{"compound": "RbSrHfF7", "space_group": "Cmcm", "method": "r2SCAN", "cell volume V (40 atoms) [Å³]": 714.8}
{"compound": "Sr2HfPbO6", "space_group": "P4/m", "method": "MACE-MPA-0 (machine-learned potential)", "cell volume V [Å³]": 146.1, "number of atoms in the cell": 10, "volume per atom [Å³]": 14.61}
{"compound": "BaYSe2H", "space_group": "P4/mmm", "method": "PBEsol", "cell volume V (5 atoms) [Å³]": 128.0}
{"compound": "CsCmS2", "space_group": "R-3m", "method": "r2SCAN+rVV10", "cell volume V (hexagonal axes) [Å³]": 359.0, "number of atoms in the cell": 12}